{"compound": "Pd5Pt", "space_group": "C2/m", "method": "DFT-r2SCAN", "hull distance [meV/atom]": 2, "atomization energy per atom [eV atom⁻¹]": 4.38, "total density of states (TDOS) at E_F [per eV per atom]": 1.39, "unrenormalised electronic heat capacity coefficient [mJ/(mol K²)]": 19.56, "crystallographic density D_x [g/cm3]": 13.4, "DFT+SOC formation energy [eV atom⁻¹]": -0.020}
{"compound": "Sr3Pt4In4", "space_group": "Immm", "method": "DFT-r2SCAN", "hull distance [meV/atom]": 0.0, "atomization energy per atom [eV atom⁻¹]": 4.28, "total density of states (TDOS) at E_F [per eV per atom]": 0.43, "unrenormalised electronic heat capacity coefficient [mJ/(mol K²)]": 11.1, "crystallographic density D_x [g/cm3]": 9.59, "DFT+SOC formation energy [eV atom⁻¹]": -0.819}
{"compound": "HfZrTiNi3PdAs4", "space_group": "Pm", "method": "DFT-r2SCAN", "hull distance [meV/atom]": 36, "atomization energy per atom [eV atom⁻¹]": 5.01, "total density of states (TDOS) at E_F [per eV per atom]": 0.14, "unrenormalised electronic heat capacity coefficient [mJ/(mol K²)]": 3.7, "crystallographic density D_x [g/cm3]": 8.54, "DFT+SOC formation energy [eV atom⁻¹]": -0.798}
{"compound": "Hf4MnCuP2", "space_group": "Pm", "method": "DFT-r2SCAN", "hull distance [meV/atom]": 61, "atomization energy per atom [eV atom⁻¹]": 5.71, "total density of states (TDOS) at E_F [per eV per atom]": 0.39, "unrenormalised electronic heat capacity coefficient [mJ/(mol K²)]": 7.44, "crystallographic density D_x [g/cm3]": 11.13, "DFT+SOC formation energy [eV atom⁻¹]": -0.798}
{"compound": "La2YCu2Al7", "space_group": "R-3m", "method": "DFT-r2SCAN", "hull distance [meV/atom]": 35, "atomization energy per atom [eV atom⁻¹]": 4.24, "total density of states (TDOS) at E_F [per eV per atom]": 0.39, "unrenormalised electronic heat capacity coefficient [mJ/(mol K²)]": 10.9, "crystallographic density D_x [g/cm3]": 4.86}
{"compound": "Cu3PO4", "space_group": "I-42m", "method": "DFT-r2SCAN", "hull distance [meV/atom]": 169, "atomization energy per atom [eV atom⁻¹]": 4.49, "total density of states (TDOS) at E_F [per eV per atom]": 0.10, "unrenormalised electronic heat capacity coefficient [mJ/(mol K²)]": 1.84, "crystallographic density D_x [g/cm3]": 5.32}
{"compound": "Ti5Cu2Ga5", "space_group": "C2/m", "method": "DFT-r2SCAN", "hull distance [meV/atom]": 46, "atomization energy per atom [eV atom⁻¹]": 4.19, "total density of states (TDOS) at E_F [per eV per atom]": 0.52, "unrenormalised electronic heat capacity coefficient [mJ/(mol K²)]": 14.8, "crystallographic density D_x [g/cm3]": 6.51}
{"compound": "WGe2", "space_group": "I4/mmm", "method": "DFT-r2SCAN", "hull distance [meV/atom]": 127, "atomization energy per atom [eV atom⁻¹]": 5.12, "total density of states (TDOS) at E_F [per eV per atom]": 0.19, "unrenormalised electronic heat capacity coefficient [mJ/(mol K²)]": 1.38, "crystallographic density D_x [g/cm3]": 12.1, "DFT+SOC formation energy [eV atom⁻¹]": 0.148, "measured": "density = 12.1 g/cm³ (MoSi2 type, X-ray density, Ge-rich limit of homogeneity range, X-ray powder diffraction)"}